Computed values

Within SCAN, a neutral palladium-site vacancy (V_Pd) in SrPd4Ag intermetallic (F-43m, no. 216) (24-atom simulation cell) is found to have a density of states within about 0.4 eV of the Fermi level of 0.627 states/eV per atom.
the barium lanthanum palladium phosphide BaLaPd2P2 (C2/m, no. 12) was studied in PBEsol, where its density of states within about 0.4 eV of the Fermi level equals 0.322 states/eV per atom.
Arsenic replacing antimony (As_Sb) in In4N2PSb (Amm2, no. 38) (on 1 of 4 sublattice sites) was studied in HSE06, where its density of states within about 0.4 eV of the Fermi level equals 0.084 states/eV per atom.
Within r2SCAN, PtCo5Al6 (Cmmm) is found to have a density of states within about 0.4 eV of the Fermi level of 0.378 states/eV per atom, a spin polarisation near the Fermi level of 39.81 % and a largest spin moment on one atom of 0.744 μB.
Carbon replacing nitrogen (C_N) in yttrium nitride Y5N (R-3m, no. 166) (on 1 of 4 sublattice sites) was studied in HSE03, where its density of states within about 0.4 eV of the Fermi level equals 0.997 states/eV per atom.
L12 Pd3Pt was studied in HSE06, where its density of states within about 0.4 eV of the Fermi level equals 1.277 states/eV per atom.
Within r2SCAN, TaRu3Al2 (P4/mmm) is found to have a density of states within about 0.4 eV of the Fermi level of 0.375 states/eV per atom.
Within r2SCAN, Fe10Si (C2/m) (spins ferromagnetic) is found to have a density of states within about 0.4 eV of the Fermi level of 0.567 states/eV per atom, a spin polarisation near the Fermi level of -37.46 % and a largest spin moment on one atom of 2.645 μB.